Crystal, Symmetry, System, Functional, Remark, Result
CuAg3Sn2S4Se2, #1, -, PET-OMAD-S (machine-learned potential), -, G_VRH 14.31 GPa; modulus of elasticity (Hill average) 39.64 GPa; highest zone-center phonon frequency of the computed cell 350.2 cm-1; formation energy referenced to the Cmc21 phases of Ag2SnS2Se and Cu2SnS2Se 2.428 meV atom⁻¹; isotropic Poisson ratio (VRH) 0.385; v_L (polycrystal) 3.777 km/s
SiTe, #166, -, r²SCAN+rVV10, -, D(E_F) with spin-orbit interaction 0.05 per eV per atom
Sc4NiRh, #15, -, r²SCAN, -, wavelength of the dip in R(λ) 510 nm; reflectance at the dip 44 %
CoB, #194, -, HISS, -, density of states within about 0.2 eV of the Fermi energy 0.102 states/eV per atom
Mn2CoSn3, #65, "(001) surface, top layer half a plane of Sn, then Mn2CoSn", r²SCAN, -, WF 4.58 eV
VMoB, Cmcm, -, PET-OMat-S (machine-learned potential), -, G_VRH 142.1 GPa; modulus of elasticity (Hill average) 359.3 GPa; isotropic Poisson ratio (VRH) 0.265; v_L (polycrystal) 7.616 km/s; polycrystalline transverse sound velocity 4.308 km/s; elastic-constant Debye temperature T_D 633.7 K
La3In7, Cmmm, -, r²SCAN, -, R(450 nm) 65 %; R(550 nm) 70 %; R(633 nm) 70 %; R(650 nm) 70 %
Cmcm TiSi2(010) on Cmcm MgTi2O5(110), -, -, r²SCAN+rVV10, -, d_min (film–substrate) 1.92 Å; interfacial dipole -0.20 eV
Rb3VBr6, P21/c, -, r²SCAN+U+rVV10, -, width of the fully spin-polarized energy window below the VBM 0.38 eV; spin splitting between the conduction band edges 1.23 eV
YLuTa2O8, #5, -, MACE-MPA-0 (machine-learned potential), -, polycrystalline transverse sound velocity 2.898 km/s; elastic-constant Debye temperature T_D 417.4 K
LiTlSnTe2, #12, -, r²SCAN+rVV10, -, m*_DOS (electrons) 0.40 m₀; effective density of states in the conduction band at 300 K 6.4e+18 cm^-3; E_CB2 − E_CB1 0.93 eV; effective mass of holes 0.45 m₀; hole density-of-states effective mass 0.74 m₀; effective density of states for holes at T = 300 K 1.6e+19 cm^-3
KVBr4, P-1, -, HSE06, -, theoretical band gap E_g 2.41 eV
Ga5Al3N4As4, #160, -, WC, -, density of states within about 0.4 eV of the Fermi energy 0.076 states/eV per atom
Na2LiBrI2, Cmcm, -, r²SCAN+D3(BJ), -, effective mass of electrons 0.31 m₀
Ti4Si3C, Pm-3m, -, r²SCAN, -, theoretical band gap E_g 0.00 eV
YTiNbO6, #14, -, r²SCAN, -, single-crystal elastic constant C11 305 GPa; single-crystal elastic constant C12 146 GPa; single-crystal elastic constant C13 92.0 GPa; single-crystal elastic constant C22 312 GPa; single-crystal elastic constant C23 114 GPa; single-crystal elastic constant C33 211 GPa
RbEu2F8, C2/m, -, r²SCAN, -, orbital-resolved DOS at E_F for Eu 5d (eV⁻¹ per Eu atom) 0.011; orbital-resolved DOS at E_F for Eu 4f (eV⁻¹ per Eu atom) 3.38; orbital-resolved DOS at E_F for F 2p (eV⁻¹ per F atom) 0.29
Nb2NiRuSn2, I-42d, -, r²SCAN with spin–orbit coupling, "The undoped crystal's own electrons and holes change the coefficient by 10 μV/K or more up to 10¹⁹ per cm³ at 600 K and up to 10²⁰ at 900 K, and the second set's often at heavier doping and lower temperature too. Those values, of which some even have their sign reversed, hang on the gap, and on giving electrons and holes the same relaxation time. HSE06 gives these bands a gap of 0.58 eV", intrinsic conductivity normalised by the relaxation time τ at 300 K 0.0015 ×10¹⁸ per Ω m s; intrinsic conductivity normalised by the relaxation time τ at 600 K 0.14 ×10¹⁸ per Ω m s; intrinsic conductivity normalised by the relaxation time τ at 900 K 0.86 ×10¹⁸ per Ω m s
CdBeSe2, #33, "point defect Br_Se, crystallographic site 4a located at 0.05, 0.6, 0.66", r²SCAN with HSE06 band edges, further charges may be stable, (1−/1+) defect level above the top of the valence band 2.66 eV; (1−/1+) defect level below the bottom of the conduction band 0.16 eV
CuAlO2(10-10) (P6_3/mmc) covered by ZrIr3(100) (Pm-3m), -, -, r²SCAN+rVV10, this method failed a lab check: work of separation, interfacial work of separation 2.34 J/m²
Ra2ReF8, C2/m, -, r²SCAN, -, hole eff. mass (5° from c) 27 m₀
K5USe5, #12, -, HSE06, -, theoretical minimum direct band gap 2.02 eV
CoTcO4Br, #2, -, r²SCAN+U+rVV10, -, average volume per atom 16.3 Å^3/atom
hafnon (HfSiO4), -, V_Hf–V_O, HSE06, -, pairing energy for neutral defects (positive if bound) 6.09 eV